DFT results

With r2SCAN meta-GGA, we obtain for Ba$_{2}$Pt$_{4}$Ga$_{3}$Al (P-4m2, No. 115) an average atomic basin volume of barium from Bader analysis of 23.9 Å3, an average atomic basin volume of platinum from Bader analysis of 27.0 Å3, an average atomic basin volume of gallium from Bader analysis of 15.1 Å3 and an average atomic basin volume of aluminum from Bader analysis of 8.9 Å3.

With r2SCAN with HSE06 band edges, we obtain for AlRh/a-Al$_{2}$O$_{3}$ (remark: a learned potential made the glass; doubtful) a p-type SBH of 3.98 eV.